{"formula": "Y4Ti3SnO14", "sg": "R-3m", "xc": "r2SCAN with the gap of HSE06, with independent particles", "maximum principal long-wavelength index of refraction": 2.12, "WDD single-effective-oscillator energy Eo [eV]": 8.4}